Task: estimate the DFT (r2SCAN) result for the (10-10) surface of Ba3Zr2TiO9 (P-3m1) (ending in half a plane of O over BaTiO and, on the other side, ending in half a plane of O over BaZrO, 2 O and BaZrO).
Answer: mean surface energy 1.21 J/m² and mean tensile surface stress averaged over directions -0.2 N/m

Task: estimate the r²SCAN+rVV10 result for a (01-1)-oriented BOS surface (#1) (outermost layer O, subsurface O and 2 B and, on the other side, outermost layer 2 S, subsurface 2 B).
Answer: mean surface energy 0.17 J/m² and mean tensile surface stress averaged over directions 0.0 N/m

Task: estimate the DFT (r2SCAN) result for a (100)-oriented B2 CoFe surface (#221) (outermost layer Fe, subsurface Co and, on the other side, outermost layer Co, subsurface Fe).
Answer: mean surface energy 2.97 J/m² and mean tensile surface stress averaged over directions 2.4 N/m

Task: estimate the DFT (r2SCAN) result for a (0001)-oriented Ir<sub>2</sub>Mg surface (#194) (outermost layer half a layer of Mg, subsurface Ir and, on the other side, outermost layer half a layer of Mg, subsurface 3 Ir).
Answer: mean surface energy 2.22 J/m² and mean tensile surface stress averaged over directions 2.5 N/m

Task: estimate the DFT (r2SCAN) result for a (100)-oriented oP10-CrB<sub>4</sub> surface (outermost layer B, subsurface B and B and, on the other side, outermost layer Cr, subsurface B).
Answer: mean surface energy 3.94 J/m² and mean tensile surface stress averaged over directions 0.1 N/m

Q: What does DFT (r2SCAN) give for a (102)-oriented Cu<sub>2</sub>ScYAs<sub>4</sub> surface (#99) (outermost layer Cu, subsurface YAs and, on the other side, outermost layer As, subsurface ScCu)?
A: The mean surface energy is 0.90 J/m² and the mean tensile surface stress averaged over directions is 0.7 N/m.

Task: estimate the DFT (r2SCAN) result for a (010)-oriented Rh<sub>5</sub>Ge<sub>3</sub> surface (#55) (outermost layer RhGe, subsurface Rh and, on the other side, outermost layer Rh, subsurface Ge).
Answer: mean surface energy 1.77 J/m² and mean tensile surface stress averaged over directions 2.2 N/m

Q: What does DFT (r2SCAN) give for the (01-12) surface of Mn3FeSi4 (R3) (ending in half a plane of Si over MnSi and Mn and, on the other side, ending in half a plane of Si over Si, MnSi and Fe)?
A: The mean surface energy is 1.94 J/m² and the mean tensile surface stress averaged over directions is 0.9 N/m.

Q: What does DFT (r2SCAN) give for a (110)-oriented NbMnSr<sub>2</sub>O<sub>6</sub> surface (#87) (outermost layer O, subsurface MnNbO<sub>2</sub> and, on the other side, outermost layer Sr<sub>2</sub>O<sub>2</sub>, subsurface O)?
A: The mean surface energy is 1.12 J/m² and the mean tensile surface stress averaged over directions is 1.7 N/m.

Q: What does DFT (r2SCAN) give for a (21-30)-oriented hexagonal InYO<sub>3</sub> surface (#185) (outermost layer half a layer of O, subsurface 0.5 In (out of YInO), half a layer of O, YIn0.5O2 (out of InYO3) and InYO3 and, on the other side, outermost layer In0.5O (out of InYO3), subsurface half a layer of O, YIn0.5O (out of YInO), half a layer of O and InYO3)?
A: The mean surface energy is 1.15 J/m², the filled surface states above valence top is 0.19 eV and the mean tensile surface stress averaged over directions is 0.9 N/m.

Task: estimate the DFT (r2SCAN) result for a (001)-oriented Au<sub>2</sub>SrGe<sub>2</sub> surface (#139) (outermost layer Sr, subsurface Ge and, on the other side, outermost layer Ge, subsurface 2 Au).
Answer: mean surface energy 1.01 J/m² and mean tensile surface stress averaged over directions 0.2 N/m

Task: estimate the DFT (r2SCAN) result for a (100)-oriented δ′-Al<sub>3</sub>Li surface (#221) (outermost layer 2 Al, subsurface LiAl and, on the other side, outermost layer LiAl, subsurface 2 Al).
Answer: mean surface energy 1.02 J/m² and mean tensile surface stress averaged over directions 1.3 N/m

Q: What does DFT (r2SCAN) give for a (11-20)-oriented RuScSi surface (#189) (outermost layer Ru, subsurface 2 Sc and, on the other side, outermost layer 2 Ru, subsurface 3 Si)?
A: The mean surface energy is 2.34 J/m² and the mean tensile surface stress averaged over directions is 1.3 N/m.

Task: estimate the DFT (r2SCAN) result for the (100) surface of Y4Ni3Pt (Pm) (ending in YNi over YNi and Ni and, on the other side, ending in YPt over YNi).
Answer: mean surface energy 1.23 J/m² and mean tensile surface stress averaged over directions 1.4 N/m

Q: What does DFT (r2SCAN) give for a (101)-oriented AuPt<sub>3</sub>Sr<sub>2</sub>Si<sub>4</sub> surface (#115) (outermost layer half a layer of Sr, subsurface AuSi and, on the other side, outermost layer half a layer of Sr, subsurface PtSi)?
A: The mean surface energy is 1.13 J/m² and the mean tensile surface stress averaged over directions is 1.4 N/m.

Task: estimate the DFT (r2SCAN) result for a (0001)-oriented InAuPr surface (#189) (outermost layer Pr<sub>3</sub>Au, subsurface Au<sub>2</sub>In<sub>3</sub> and, on the other side, outermost layer Au<sub>2</sub>In<sub>3</sub>, subsurface Pr<sub>3</sub>Au).
Answer: mean surface energy 1.21 J/m² and mean tensile surface stress averaged over directions 0.6 N/m

Task: estimate the r²SCAN+rVV10 result for a (001)-oriented Bi<sub>6</sub>LaCa surface (#123) (outermost layer half a layer of Bi, subsurface CaBi and, on the other side, outermost layer half a layer of Bi, subsurface LaBi).
Answer: mean surface energy 0.63 J/m² and mean tensile surface stress averaged over directions 1.4 N/m

Task: estimate the DFT (r2SCAN) result for a (103)-oriented RhCoBaGe<sub>2</sub> surface (#119) (outermost layer Rh, subsurface Ge and, on the other side, outermost layer Co, subsurface Ge).
Answer: mean surface energy 0.97 J/m² and mean tensile surface stress averaged over directions -0.2 N/m

Q: What does DFT (r2SCAN) give for a (101)-oriented Ag<sub>4</sub>TeS<sub>5</sub> surface (#87) (outermost layer S, subsurface Ag, S and Ag and, on the other side, outermost layer Ag, subsurface S, Ag, S and Te)?
A: The mean surface energy is 0.37 J/m² and the mean tensile surface stress averaged over directions is 0.1 N/m.

Task: estimate the DFT (r2SCAN) result for a (100)-oriented Ga<sub>3</sub>RhY<sub>2</sub> surface (#8) (outermost layer half a layer of Y, subsurface Y and RhGa and, on the other side, outermost layer half a layer of Y, subsurface Ga).
Answer: mean surface energy 1.47 J/m² and mean tensile surface stress averaged over directions 1.3 N/m

Q: What does DFT (r2SCAN) give for a (101)-oriented AlGa<sub>3</sub>Pt<sub>4</sub>Sr<sub>2</sub> surface (#115) (outermost layer half a layer of Sr, subsurface PtAl and, on the other side, outermost layer half a layer of Sr, subsurface PtGa)?
A: The mean surface energy is 1.09 J/m² and the mean tensile surface stress averaged over directions is 1.4 N/m.